DFT results

crystal	symmetry	theory	energy separation between the two highest valence bands [eV]
In<sub>2</sub>HgTeS<sub>3</sub>	P1, No. 1	r²SCAN+rVV10	0.14
In<sub>5</sub>As<sub>3</sub>S<sub>3</sub>	Pmm2, No. 25	r²SCAN+rVV10	0.18
PSF<sub>3</sub>	P2<sub>1</sub>/c, No. 14	r²SCAN+rVV10	0.00
LiGeBO4	I-4	r²SCAN	0.03
C<sub>18</sub>H<sub>18</sub>Br<sub>2</sub>N<sub>2</sub>	P2<sub>1</sub>/c, No. 14	r²SCAN+rVV10	0.00
Na3Bi2ScSe6	C2/m	r²SCAN+rVV10	0.59
C<sub>7</sub>H<sub>4</sub>BrNO<sub>3</sub>	P2<sub>1</sub>/c, No. 14	r²SCAN+rVV10	0.00
LaZr3F15	R3m	r²SCAN	0.02
LaRbSe<sub>4</sub>	P4/nbm, No. 125	r²SCAN+rVV10	0.40
HfO9Si3Sr	P-6c2	r²SCAN	0.12
LaCuTe2	P21/c	r²SCAN+rVV10	0.00
K<sub>8</sub>Br<sub>5</sub>Cl<sub>3</sub>	R-3m, No. 166	r²SCAN+rVV10	0.00
C12H16N6O6	P21/c	r²SCAN+rVV10	0.00
Li<sub>2</sub>SH<sub>2</sub>Se	Pmc2<sub>1</sub>, No. 26	r²SCAN	0.16
SrThB<sub>2</sub>O<sub>6</sub>	R-3, No. 148	r²SCAN	0.34
Zn<sub>2</sub>CaSb<sub>2</sub>	P-3m1, No. 164	r²SCAN+rVV10	0.00
PaLiS<sub>3</sub>	C2/m, No. 12	r²SCAN+rVV10	0.13
ZnAg<sub>2</sub>BaF<sub>6</sub>	P2<sub>1</sub>/c, No. 14	r²SCAN	0.00
danburite (CaSi<sub>2</sub>B<sub>2</sub>O<sub>8</sub>)	-	r²SCAN	0.00
BiCaKCl<sub>6</sub>	P-31c, No. 163	r²SCAN+rVV10	0.00
CsHgAsCl6	P312	r²SCAN+rVV10	0.35
FrHBrCl	Pm, No. 6	r²SCAN+rVV10	0.00
BiLaO<sub>2</sub>S	P3m1, No. 156	r²SCAN	0.37
Ta<sub>2</sub>CaO<sub>6</sub>	Fm-3m, No. 225	r²SCAN	0.00